Calculated properties

Formula, Symmetry, Theory, Result
TiCrOBr7, "Fmm2, No. 42", GGA-PBE, cell volume (Z = 8) 3918 Å³
Sb2S2Te, R-3m, rev-vdW-DF2, cell volume V (hexagonal axes) 403.1 Å³; number of formula units Z 3
potassium nickel cobalt fluoride (KNiCoF6), "Cccm, No. 66", r2SCAN+U, volume of the conventional unit cell (36 atoms) 482.4 Å³; volume per atom 13.40 Å³
In2AgLiSeS3, "P1, No. 1", HSE, volume of the conventional unit cell (Z = 1) 197.2 Å³
Ti2Ir3Al intermetallic, "P4/mmm, No. 123", r²SCAN, cell volume (Z = 1) 86.39 Å³
ZrCo6P4, P-6m2, PET-OMat-S (machine-learned potential), volume of the conventional unit cell 126.5 Å³; number of atoms in the cell 11
GaSb3N4, "P-43m, No. 215", GGA-PBE, unit cell volume 136.9 Å³; number of formula units Z 1; volume per atom 17.12 Å³
Ca4La4IrRu intermetallic, "I4/mmm, No. 139", PET-OMAD-S (machine-learned potential), unit cell volume (20 atoms) 703.1 Å³
In2CaBaAsP, "C2/m, No. 12", MACE-MPA-0 (machine-learned potential), volume of the unit cell 703.1 Å³; number of formula units Z 4
Al2In2NSb3, "P3m1, No. 156", r²SCAN, unit-cell volume (8 atoms) 216.8 Å³; volume per atom 27.10 Å³
TiMoC2, P21/c, r²SCAN, volume of the conventional unit cell 162.6 Å³; number of atoms in the cell 16
BaAg2SiS3Se, P1, GGA-PBEsol, cell volume (Z = 1) 183.6 Å³; volume per atom 22.95 Å³